Computed values

r2SCAN meta-GGA predicts that orthorhombic Ca5ScAu6 (Cmmm, No. 65) has an ε2^inter(0.5 eV) of 59, an ε2^inter(0.75 eV) of 31, an ε2^inter(1 eV) of 11, an ε2^inter(1.25 eV) of 6.8, an ε2^inter(1.5 eV) of 5.6 and an ε2^inter(2 eV) of 4.4. r2SCAN meta-GGA gives tetragonal Ba2Au3GaAl4 (P-4m2, No. 115) an ε2^inter(3 eV) of 9.5 and an ε2^inter(5 eV) of 6.0. r2SCAN meta-GGA gives orthorhombic ScMoNi6 (Pmm2, No. 25) an ε2^inter(0.5 eV) of 75, an ε2^inter(0.75 eV) of 63, an ε2^inter(1 eV) of 50, an ε2^inter(1.25 eV) of 45, an ε2^inter(1.5 eV) of 40 and an ε2^inter(2 eV) of 31. r2SCAN meta-GGA predicts that tetragonal Co2IrPd (P4/mmm, No. 123) has an ε2^inter(3 eV) of 14 and an ε2^inter(5 eV) of 6.3. r2SCAN meta-GGA predicts that tetragonal Sc5BeAl4 (P4/mmm, No. 123) has an ε2^inter(0.5 eV) of 19, an ε2^inter(0.75 eV) of 18, an ε2^inter(1 eV) of 21, an ε2^inter(1.25 eV) of 30, an ε2^inter(1.5 eV) of 32 and an ε2^inter(2 eV) of 25. r2SCAN meta-GGA predicts that Sc6CrGa2 (P-62m) has an ε2^inter(3 eV) of 13 and an ε2^inter(5 eV) of 6.1. r2SCAN meta-GGA predicts that orthorhombic Ba3GaGe3 (Imm2, No. 44) has an ε2^inter(3 eV) of 14 and an ε2^inter(5 eV) of 6.9. r2SCAN meta-GGA predicts that orthorhombic Mg3RhGa2 (Immm, No. 71) has an ε2^inter(3 eV) of 15 and an ε2^inter(5 eV) of 5.2. r2SCAN meta-GGA predicts that AgInGa6 (Pmm2) has an ε2^inter(0.5 eV) of 132, an ε2^inter(0.75 eV) of 81, an ε2^inter(1 eV) of 70, an ε2^inter(1.25 eV) of 54, an ε2^inter(1.5 eV) of 44 and an ε2^inter(2 eV) of 35. r2SCAN meta-GGA gives trigonal Zr4Ge2CN (P-3m1, No. 164) an ε2^inter(3 eV) of 14 and an ε2^inter(5 eV) of 7.5. r2SCAN meta-GGA gives tetragonal Ti2Pt2In (P42/mnm, No. 136) an ε2^inter(0.5 eV) of 50, an ε2^inter(0.75 eV) of 54, an ε2^inter(1 eV) of 42, an ε2^inter(1.25 eV) of 39, an ε2^inter(1.5 eV) of 36 and an ε2^inter(2 eV) of 26. r2SCAN meta-GGA gives tetragonal YbSn (P4/mmm, No. 123) an ε2^inter(3 eV) of 12 and an ε2^inter(5 eV) of 6.7.